First-principles data

Q: What does r²SCAN+U give for monoclinic CoMo₂Sb₂O₁₀ (space group C2/c, #15)?
A: The magnetisation is 0.17 T.

Task: estimate the r²SCAN+U+rVV10 result for KBiMnCl6 (space group P-31c).
Answer: magnetisation 0.22 T